Q: What does DFT (r2SCAN) give for Li2CaTa2O7 (space group I4/mmm)?
A: The principal EFG component V_zz at the Li site is 0.24 ×10²¹ V/m², the asymmetry parameter of the electric field gradient at Li is 0.00, the modulus of the lithium nuclear quadrupole coupling e²Qq/h is 0.235 MHz, the max. NQR freq. (Li) is 0.118 MHz, the principal EFG component V_zz at the Ca site is 0.121 ×10²¹ V/m² and the asymmetry parameter of the electric field gradient at Ca is 0.00.